Simulation summary

Crystal  Space group  System  Theory  Remark  Result
Nd<sub>4</sub>FeOS<sub>6</sub>  P6<sub>3</sub>mc, No. 186  -  r²SCAN  -  total magnetization excluding 4f moments 4 μB per formula unit; magnetisation excluding the 4f contribution 0.18 T
cubic antiperovskite Na<sub>3</sub>OCl  -  O-site vacancy (VO)  HSE  further charges may be stable  ε(+2/+1) − E<sub>v</sub> 1.86 eV; E<sub>c</sub> − ε(+2/+1) 1.72 eV; ε(+1/0) − E<sub>v</sub> 2.64 eV; donor ionization energy (+1/0) 0.94 eV
C<sub>6</sub>H<sub>4</sub>N<sub>3</sub>Cl  P-1, No. 2  -  r²SCAN+rVV10  -  elastic constant C<sub>44</sub> 10.1 GPa; elastic constant C<sub>55</sub> 10.1 GPa; elastic constant C<sub>66</sub> 6.3 GPa; elastic constant C<sub>14</sub> -0.4 GPa; elastic constant C<sub>15</sub> -0.9 GPa; elastic constant C<sub>16</sub> -3.3 GPa
erbium nickel arsenide (Er<sub>2</sub>NiAs<sub>2</sub>)  P6<sub>3</sub>/mmc, No. 194  -  r²SCAN  -  unscreened Drude plasma energy 2.14 eV; unscreened plasma energy (minimum over polarisation directions) 1.70 eV; position of the lowest plasmon resonance 0.56 eV; width of the transparent region above the plasmon frequency 0.00 eV; solar absorptivity of the opaque material 57 %; VLT (10 nm film) 35 %
ε-triiron nitride  -  -  HSE  doubtful; without LO-TO splitting  highest phonon wavenumber at q = 0 (without LO–TO splitting) 553 cm^-1
ZnFeSi2O6  C2/c  -  r²SCAN+U, by a search for non-collinear orders  -  total magnetization from a noncollinear calculation 0.00 μB per formula unit
barium manganese germanide (BaMn<sub>3</sub>Ge<sub>2</sub>)  P6<sub>3</sub>/mmc, No. 194  -  r²SCAN  -  electric field gradient (EFG) V<sub>zz</sub> at barium nuclei -8.40 ×10²¹ V/m²; Ba quadrupolar asymmetry parameter η<sub>Q</sub> 0.00; magnitude of the Ba quadrupole coupling constant 47.9 MHz; Ba NQR frequency ν<sub>NQR</sub> (highest line) 24.0 MHz; electric field gradient (EFG) V<sub>zz</sub> at germanium nuclei 1.62 ×10²¹ V/m²; Ge quadrupolar asymmetry parameter η<sub>Q</sub> 0.00
AgBiFe2O6(O2)  P1  -  PBEsol+U  signs depend on the cell's orientation  piezoelectric stress coefficient e<sub>31</sub> 0.26 C/m²; piezoelectric stress coefficient e<sub>32</sub> -0.08 C/m²; piezoelectric stress coefficient e<sub>33</sub> -0.01 C/m²; piezoelectric stress coefficient e<sub>34</sub> 0.08 C/m²; piezoelectric stress coefficient e<sub>35</sub> 0.11 C/m²; piezoelectric stress coefficient e<sub>36</sub> 0.53 C/m²
W2ReS4Se2  Cm  sheet, 2 layers  HSE06+D3(BJ)  -  calculated E<sub>g</sub> 0.00 eV
zirconium titanium oxide (Zr<sub>5</sub>Ti<sub>7</sub>O<sub>24</sub>)  Pc, No. 7  Zr self-interstitial (Zr<sub>i</sub>)  r²SCAN with HSE06 band edges  further charges may be stable  no. of unpaired e⁻ (charge +4) 0.00; no. of unpaired e⁻ (charge +3) 1; no. of unpaired e⁻ (charge +2) 0.00
Ca2LaRuO6  P-1  -  r²SCAN  -  formation energy -2.72 eV per atom
Sr2SnS3F2  Pnma  -  GGA-PBE  -  formation energy -2.17 eV per atom